Computed values

## KClF₂ (R3̄m)
DFT (PBE) results
unit cell volume (hexagonal axes): 292.8 Å³
number of formula units Z: 3

## PdBaO₃ (C2/m)
WC results
unit cell volume: 292.3 Å³
number of atoms in the cell: 20

## Mo₉Be₄Li₆NaSi₁₄N₃₆ (Amm2)
r2SCAN+rVV10 results
unit cell volume (Z = 2): 1352 Å³

## InSeS (P2₁/c)
HSE06 hybrid DFT results
unit cell volume (Z = 4): 318.6 Å³

## BiNaPI (R3m)
DFT-LDA results
unit cell volume (hexagonal axes): 335.7 Å³
number of atoms in the cell: 12

## scheelite-type BaMoO4 (I41/a)
DFT (PBEsol) results
unit cell volume (24 atoms): 392.0 Å³
volume per atom: 16.34 Å³

## Be2MgCdSe4 (I-4)
DFT-LDA results
unit cell volume: 333.0 Å³
number of formula units Z: 2

## hexagonal Pd₂Ge (P6̄2m)
DFT-LDA results
unit cell volume (Z = 3): 129.7 Å³

## TiNb2Si3Ge3 (C2)
HSE06 hybrid DFT results
unit cell volume (Z = 2): 270.6 Å³

## Sr₄BeAl₇O₂₇B₈F (R3)
r2SCAN meta-GGA results
unit cell volume (hexagonal axes): 1973 Å³
number of atoms in the cell: 144

## rock-salt ThN (Fm-3m)
MS2 results
unit cell volume: 135.0 Å³
number of formula units Z: 4

## Sn₅SeTe₄ (I4/mmm)
DFT (PBEsol) results
unit cell volume (20 atoms): 603.1 Å³
volume per atom: 30.15 Å³